Crystal; Space group; Case; Method; Result
AuAgSn; Imm2; -; r²SCAN; "ρ 10.81 g/cm³; mean nearest-neighbor separation 2.809 angstrom; lattice parameter a 3.814 angstrom; unit-cell parameter b 4.738 angstrom; length of lattice vector c 7.202 angstrom; ⟨d⟩ from the Ag site to its 4 NNs 2.820 angstrom"
IrAsSe; Pca2_1; -; r²SCAN; "As–Se nearest-neighbor distance 2.45 angstrom; Ir–As nearest-neighbor distance 2.45 angstrom"
In2CaF4; I4/mmm; -; rev-vdW-DF2; E_f -2.78 eV per atom
R-3m KLaO2(10-11)/P4_2/mnm SnO2(100) interface, lattice match 2; -; -; r²SCAN+rVV10; "W_sep 0.421 J m-2; closest atomic contact across the interface 2.60 angstrom; interface dipole barrier -2.32 eV"
LaRh4In6; I-42m; -; r²SCAN; "main component V_zz of the EFG tensor at La 10.6 ×10²¹ V/m²; η_Q(La) 0.00; magnitude of the La quadrupole coupling constant 52.8 MHz; position of the highest-frequency peak in the lanthanum NQR spectrum 11.3 MHz; main component V_zz of the EFG tensor at Rh 7.14 ×10²¹ V/m²; η_Q(Rh) 0.06"
Cd4Hf3SnO12; P-1; -; SevenNet-0 (machine-learned potential); "polycrystalline shear wave velocity 2.904 km s⁻¹; Θ_D (elastic) 414.4 K"
Y8FeGa2; C2/m; (110) surface, 4.8 Å film; PBEsol; work function φ 3.02 eV
Ca2MgO3; P-3m1; fluorine-for-oxygen substitution, Wyckoff position 2d (1/3, 2/3, 0.85); r²SCAN with HSE06 band edges; "(+/0) thermodynamic transition level above the valence band edge 5.68 eV; (+/0) thermodynamic transition level below the conduction band edge 0.05 eV"